DFT results

Compound	Symmetry	Functional	Result
HfSnTe4	C2/m	r2SCAN+D3(BJ)	cell volume V 384.2 Å³; number of formula units Z 2
Tl2SBr2Cl4	I4/mmm	LC-ωPBE	unit cell volume (Z = 2) 503.0 Å³
LaRh2Si2N	I4/mmm	r2SCAN+SOC	conventional cell volume (Z = 2) 190.2 Å³
Ti2NiAu	P4mm	r2SCAN	volume of the unit cell (Z = 1) 60.36 Å³; volume per atom 15.09 Å³
K4PtHf4O12	P-3m1	r2SCAN	cell volume (21 atoms) 289.6 Å³; volume per atom 13.79 Å³
OsO4	C2/c	vdW-DF-cx	cell volume V 357.6 Å³; number of atoms in the cell 20; volume per atom 17.88 Å³
IrRhCo2	R-3m	MACE-MPA-0 (machine-learned potential)	volume of the conventional unit cell (hexagonal axes) 155.8 Å³; number of atoms in the cell 12
ZrWSi	P3m1	PBEsol	unit cell volume (Z = 1) 53.13 Å³
Hf2N2Se	Immm	r2SCAN+D3(BJ)	cell volume 173.0 Å³; number of formula units Z 2; volume per atom 17.30 Å³
HfNiIr	Cmcm	r2SCAN	unit-cell volume (Z = 4) 178.1 Å³
In22TcSiAs8Te24	Cm	r2SCAN+rVV10	unit cell volume (Z = 2) 3724 Å³
ordered Na0.5Li3.5B2O5	P1	MACE-MPA-0 (machine-learned potential)	cell volume V 216.9 Å³; number of atoms in the cell 22
PtSn2S5Se	P3m1	HSE06+D3(BJ)	cell volume 186.6 Å³; number of formula units Z 1
TaVTc2	Fm-3m	r2SCAN	conventional cell volume (Z = 4) 237.1 Å³
Sr2HgPBi	P21/m	HISS	cell volume 330.5 Å³; number of formula units Z 2
Ce2Mn2Cu6Zn9	R-3m	PBE	conventional cell volume (hexagonal axes) 878.9 Å³; number of formula units Z 3
Cd5STeSe3	Cm	PBEsol	volume of the conventional unit cell 456.7 Å³; number of atoms in the cell 20
Al6P3AsSb2	P3m1	r2SCAN+D4	unit cell volume (12 atoms) 281.4 Å³
ordered V3Te0.5Se0.5	P3	PBEsol	volume of the unit cell 323.8 Å³; number of atoms in the cell 24
WAl2	Fm-3m	r2SCAN	volume of the unit cell 223.8 Å³; number of atoms in the cell 12; volume per atom 18.65 Å³
PbIn2S4	Pnma	r2SCAN	unit-cell volume (28 atoms) 632.5 Å³; volume per atom 22.59 Å³
Ta3Ru4Rh2B6	P1	r2SCAN	cell volume V (Z = 1) 168.3 Å³; volume per atom 11.22 Å³
Ca2Ni3As	R-3m	PBEsol	unit cell volume (hexagonal axes) 279.2 Å³; number of atoms in the cell 18
ordered Sn0.5Ge0.5O2	Cmmm	PBEsol	unit cell volume 129.4 Å³; number of atoms in the cell 12; volume per atom 10.78 Å³